Calculated properties

Calculations on Co4Ni6CuAg (I4/mmm) with PBEsol (remark: another spin order may be lower) yield a net moment of 10.27 μB/formula unit.
Calculations on Al(IO3)3 (P6_3, #173) with HSE06 yield a M_tot per f.u. of 0.00 μ_B.
With BEEF-vdW, we obtain for PbUO4 (R-3m) a total magnetic moment per formula unit of 0.00 μB.
Calculations on calcium iron platinum oxide (Ca2FePtO6) (C2/m, #12) with r2SCAN+U yield a net moment per formula unit of 0.00 μB.
Calculations on manganese phosphide (MnP2) (P6/mmm, #191) with LDA (remark: not the ground state) yield a total spin moment per formula unit of 0.00 μB.
With r2SCAN, we obtain for magnesium hafnium boride (Mg2HfB4) (R-3m, #166) a net magnetic moment of 0.00 μB per formula unit.
With WC, we obtain for zirconium vanadium nitride (ZrVN2) (Pmma, #51) (remark: another spin order may be lower) a magnetic moment per formula unit of 0.55 μB.
Calculations on Rb3MnCl7 (P4/mbm) with r2SCAN+U+rVV10 yield a magnetic moment of 3.00 μB/formula unit.
With r2SCAN, we obtain for iron gallium germanide (Fe8GaGe2) (Immm, #71) a magnetic moment of 20.11 μB per formula unit.
With r2SCAN, we obtain for VGeO4 (I-4, #82) a net moment of 1.00 μB/formula unit.
With r2SCAN, we obtain for actinium cobalt nitride (Ac7CoN2) (P-3m1, #164) a magnetic moment of 1.54 μB/formula unit.
Calculations on lanthanum copper cobalt oxide (La4CuCoO8) (Cmmm, #65) with r2SCAN (remark: another spin order may be lower) yield a M_tot per f.u. of 3.16 μ_B.
Calculations on manganese chromium oxide (Mn2CrO4) (Fd-3m, #227) with r2SCAN+U yield a M_tot per f.u. of 2.00 μ_B.
With r2SCAN+U, we obtain for Ag2NiAlF7 (Imma) a magnetic moment per formula unit of 0.00 μB.
With PBE, we obtain for cerium chromium tantalum oxide (CeCrTaO6) (Cm, #8) a magnetic moment of 3.00 μB/formula unit.
With PBE+U, we obtain for chromium iron oxide (CrFe3O6) (R3, #146) (remark: other calculations of this phase find no net moment) a magnetic moment of 2.0 μB/formula unit.